Compound; Space group; Functional; Remark; Result
bismuth arsenide (BiAs); No. 216; DFT (PBEsol); -; "unit cell volume 287.9 Å³; number of atoms in the cell 8"
potassium thorium arsenide (KTh3As4); No. 166; r2SCAN meta-GGA; -; unit cell volume (hexagonal axes, 24 atoms) 714.5 Å³
Ta3RhGe2C; No. 156; r2SCAN meta-GGA; -; "cell volume 105.1 Å³; number of formula units Z 1"
Sb2Te2S; No. 160; PBE+D3(BJ); -; "unit cell volume (hexagonal axes) 426.8 Å³; number of atoms in the cell 15"
copper magnesium scandium selenide (CuMgScSe3); No. 11; r2SCAN meta-GGA; -; "volume of the unit cell 245.2 Å³; number of atoms in the cell 12"
Si2HCl5; No. 14; r²SCAN+D3(BJ); -; "conventional cell volume 836.2 Å³; number of formula units Z 4"
Nd2CoMnO6; P21/c; r²SCAN+U; -; "unit cell volume (Z = 2) 232.0 Å³; volume per atom 11.60 Å³"
silver indium sulfide (AgInS2); No. 156; PET-OMAD-S (machine-learned potential); -; cell volume (Z = 1) 96.64 Å³
intermetallic ZrNbGa; No. 139; DFT (PBEsol); -; "cell volume 220.7 Å³; number of atoms in the cell 12; volume per atom 18.39 Å³"
D03 YMg3; -; DFT (PBE); -; "unit cell volume 392.8 Å³; number of atoms in the cell 16; volume per atom 24.55 Å³"
intermetallic BaRhAg2; No. 166; DFT (PBEsol); -; "unit-cell volume (hexagonal axes) 293.4 Å³; number of atoms in the cell 12"
intermetallic ScPdGa5; No. 123; MS1; -; "cell volume V 119.7 Å³; number of atoms in the cell 7; volume per atom 17.10 Å³"
BaSrTi2O6; Amm2; rigid-ion Morse (force field); doubtful; "cell volume V 249.0 Å³; number of atoms in the cell 20"
Sr8Ge3N4; Cc; r²SCAN+rVV10; -; "volume of the conventional unit cell 1514 Å³; number of formula units Z 4"
intermetallic PtHg2; No. 123; revTPSS; -; "unit cell volume 65.46 Å³; number of formula units Z 1; volume per atom 21.82 Å³"
BiGaO2S; P4mm; HSE06 hybrid DFT; -; "unit cell volume (Z = 1) 80.46 Å³; volume per atom 16.09 Å³"
barium hafnium lead oxide (Ba2HfPbO6); No. 123; DFT (PBE); -; "unit cell volume (10 atoms) 155.5 Å³; volume per atom 15.55 Å³"
rock-salt ZnTe; No. 225; DFT-LDA; -; volume of the unit cell (8 atoms) 176.7 Å³
Sc6Si2PSe3; C2/m; r2SCAN meta-GGA; -; cell volume (24 atoms) 487.2 Å³
Rb2RuBrCl5; No. 107; r²SCAN+rVV10; -; "conventional cell volume 487.1 Å³; number of formula units Z 2"
intermetallic Mn2Ru5Co; No. 156; DFT (PBEsol); -; "cell volume V 98.27 Å³; number of atoms in the cell 8"
PbIn4P4Se; No. 160; HSE06 hybrid DFT; -; "volume of the unit cell (hexagonal axes, Z = 3) 838.6 Å³; volume per atom 27.95 Å³"
HfSiC2; No. 156; DFT (PBE); -; "unit cell volume 52.80 Å³; number of formula units Z 1"
LiBe2BO4; Pmn21; r2SCAN meta-GGA; -; "volume of the conventional unit cell 111.8 Å³; number of formula units Z 2"